First-principles data

## orthorhombic K3WF8 (Cmc21)
r2SCAN+U results
μ_0M_s: 0.064 T